Calculated properties

Calculations on gamma-MnO2 (space group C2/m) (at T = 600 K) with r2SCAN+U yield a lattice thermal conductivity along the a axis within a single 100 nm grain of 11 W/m-K, a lattice thermal conductivity along the b axis within a single 100 nm grain of 28 W/m-K and a c-axis lattice thermal conductivity of a single 100 nm grain of 8.9 W/m-K.
Calculations on tetragonal BaAl2Te4 (space group P4/nbm) (at T = 300 K) with r2SCAN+rVV10 yield a lattice thermal conductivity along the a axis within a single 100 nm grain of 1.1 W/m-K, a lattice thermal conductivity along the b axis within a single 100 nm grain of 1.1 W/m-K and a c-axis lattice thermal conductivity of a single 100 nm grain of 2.2 W/m-K.
Calculations on SrZnMnF6 (space group P312) (at 300 K) with r2SCAN+U yield a lattice thermal conductivity along the a axis within a single 100 nm grain of 2.3 W/m-K, a lattice thermal conductivity along the b axis within a single 100 nm grain of 2.3 W/m-K and a c-axis lattice thermal conductivity of a single 100 nm grain of 2.0 W/m-K.
Calculations on monoclinic Ba3Zr2VO9 (space group C2/m) (at T = 600 K) with r2SCAN+U yield a lattice thermal conductivity along the a axis within a single 100 nm grain of 2.7 W/m-K, a lattice thermal conductivity along the b axis within a single 100 nm grain of 2.4 W/m-K and a c-axis lattice thermal conductivity of a single 100 nm grain of 2.5 W/m-K.
With DFT-r2SCAN, we obtain for orthorhombic La2SiO4Te (space group Pbcm) (at T = 300 K) a lattice thermal conductivity along the a axis within a single 100 nm grain of 2.1 W/m-K, a lattice thermal conductivity along the b axis within a single 100 nm grain of 2.3 W/m-K and a c-axis lattice thermal conductivity of a single 100 nm grain of 1.7 W/m-K.
With DFT-r2SCAN, we obtain for monoclinic TbMoO4F (space group P2_1/c) (at T = 600 K) a lattice thermal conductivity along the a axis within a single 100 nm grain of 1.3 W/m-K, a lattice thermal conductivity along the b axis within a single 100 nm grain of 1.2 W/m-K and a c-axis lattice thermal conductivity of a single 100 nm grain of 1.5 W/m-K.
Calculations on Bi2Sn2Te5 (space group P-3m1) (at 300 K) with r2SCAN+rVV10 yield a lattice thermal conductivity along the a axis within a single 100 nm grain of 1.6 W/m-K, a lattice thermal conductivity along the b axis within a single 100 nm grain of 1.6 W/m-K and a c-axis lattice thermal conductivity of a single 100 nm grain of 0.53 W/m-K.
Calculations on melilite-type Nd2Be2SiO7 (at T = 300 K) with DFT-r2SCAN yield a lattice thermal conductivity along the a axis within a single 100 nm grain of 5.1 W/m-K, a lattice thermal conductivity along the b axis within a single 100 nm grain of 5.1 W/m-K and a c-axis lattice thermal conductivity of a single 100 nm grain of 4.0 W/m-K.
With r2SCAN+rVV10, we obtain for PdTi2S6 (space group P-1) (at 600 K) a lattice thermal conductivity along the a axis within a single 100 nm grain of 6.3 W/m-K, a lattice thermal conductivity along the b axis within a single 100 nm grain of 0.97 W/m-K and a c-axis lattice thermal conductivity of a single 100 nm grain of 2.3 W/m-K.
With r2SCAN+U, we obtain for orthorhombic LaNiB3O7 (space group Cmme) (at T = 300 K) a lattice thermal conductivity along the a axis within a single 100 nm grain of 7.8 W/m-K, a lattice thermal conductivity along the b axis within a single 100 nm grain of 7.3 W/m-K and a c-axis lattice thermal conductivity of a single 100 nm grain of 6.0 W/m-K.
Calculations on monoclinic OsSbSe (space group P2_1/c) (at T = 300 K) with DFT-r2SCAN yield a lattice thermal conductivity along the a axis within a single 100 nm grain of 10 W/m-K, a lattice thermal conductivity along the b axis within a single 100 nm grain of 9.4 W/m-K and a c-axis lattice thermal conductivity of a single 100 nm grain of 10 W/m-K.
Calculations on monoclinic Gd2TiO5 (space group P2_1/c) (at T = 300 K) with DFT-r2SCAN yield a lattice thermal conductivity along the a axis within a single 100 nm grain of 1.7 W/m-K, a lattice thermal conductivity along the b axis within a single 100 nm grain of 2.5 W/m-K and a c-axis lattice thermal conductivity of a single 100 nm grain of 2.0 W/m-K.
Calculations on monoclinic Ba2Mg3H10 (space group C2/m) (at T = 600 K) with DFT-r2SCAN yield a lattice thermal conductivity along the a axis within a single 100 nm grain of 1.7 W/m-K, a lattice thermal conductivity along the b axis within a single 100 nm grain of 2.5 W/m-K and a c-axis lattice thermal conductivity of a single 100 nm grain of 1.5 W/m-K.
Calculations on hexagonal SrZnOS (space group P6_3mc) (at T = 300 K) with DFT-r2SCAN yield a lattice thermal conductivity along the a axis within a single 100 nm grain of 4.3 W/m-K, a lattice thermal conductivity along the b axis within a single 100 nm grain of 4.3 W/m-K and a c-axis lattice thermal conductivity of a single 100 nm grain of 2.8 W/m-K.
Calculations on trigonal Sr3TeS2 (space group P-3m1) (at T = 300 K) with r2SCAN+rVV10 yield a lattice thermal conductivity along the a axis within a single 100 nm grain of 3.3 W/m-K, a lattice thermal conductivity along the b axis within a single 100 nm grain of 3.3 W/m-K and a c-axis lattice thermal conductivity of a single 100 nm grain of 3.0 W/m-K.
With DFT-r2SCAN, we obtain for LiBaPO4 (space group P31c) (at 300 K) a lattice thermal conductivity along the a axis within a single 100 nm grain of 0.75 W/m-K, a lattice thermal conductivity along the b axis within a single 100 nm grain of 0.75 W/m-K and a c-axis lattice thermal conductivity of a single 100 nm grain of 1.1 W/m-K.
Calculations on rhombohedral Y6RhO12 (space group R-3) (at T = 600 K) with DFT-r2SCAN yield a lattice thermal conductivity along the a axis within a single 100 nm grain of 1.9 W/m-K, a lattice thermal conductivity along the b axis within a single 100 nm grain of 1.9 W/m-K and a c-axis lattice thermal conductivity of a single 100 nm grain of 2.2 W/m-K.
Calculations on orthorhombic La2Al2GeS8 (space group Cmc2_1) (at T = 600 K) with DFT-r2SCAN yield a lattice thermal conductivity along the a axis within a single 100 nm grain of 1.0 W/m-K, a lattice thermal conductivity along the b axis within a single 100 nm grain of 0.99 W/m-K and a c-axis lattice thermal conductivity of a single 100 nm grain of 0.63 W/m-K.
Calculations on orthorhombic Cu(O2)F (space group C222_1) (at T = 600 K) with r2SCAN+rVV10 yield a lattice thermal conductivity along the a axis within a single 100 nm grain of 6.5 W/m-K, a lattice thermal conductivity along the b axis within a single 100 nm grain of 1.2 W/m-K and a c-axis lattice thermal conductivity of a single 100 nm grain of 3.5 W/m-K.
Calculations on monoclinic GeSi2As3 (space group C2/m) (at T = 600 K) with r2SCAN+rVV10 yield a lattice thermal conductivity along the a axis within a single 100 nm grain of 1.5 W/m-K, a lattice thermal conductivity along the b axis within a single 100 nm grain of 11 W/m-K and a c-axis lattice thermal conductivity of a single 100 nm grain of 2.2 W/m-K.
With DFT-r2SCAN, we obtain for ZnIn2SnP4 (space group I-42m) (at 300 K) a lattice thermal conductivity along the a axis within a single 100 nm grain of 10 W/m-K, a lattice thermal conductivity along the b axis within a single 100 nm grain of 10 W/m-K and a c-axis lattice thermal conductivity of a single 100 nm grain of 9.5 W/m-K.
Calculations on tetragonal Al2TeSe4 (space group I4/m) (at T = 600 K) with r2SCAN+rVV10 yield a lattice thermal conductivity along the a axis within a single 100 nm grain of 1.5 W/m-K, a lattice thermal conductivity along the b axis within a single 100 nm grain of 1.5 W/m-K and a c-axis lattice thermal conductivity of a single 100 nm grain of 2.2 W/m-K.
With DFT-r2SCAN, we obtain for monoclinic HfS2 (space group P2_1/m) (at T = 600 K) a lattice thermal conductivity along the a axis within a single 100 nm grain of 2.0 W/m-K, a lattice thermal conductivity along the b axis within a single 100 nm grain of 3.3 W/m-K and a c-axis lattice thermal conductivity of a single 100 nm grain of 3.6 W/m-K.
Calculations on trigonal CoPdTeO6 (space group P-31c) (at T = 600 K) with r2SCAN+U yield a lattice thermal conductivity along the a axis within a single 100 nm grain of 5.5 W/m-K, a lattice thermal conductivity along the b axis within a single 100 nm grain of 5.5 W/m-K and a c-axis lattice thermal conductivity of a single 100 nm grain of 3.1 W/m-K.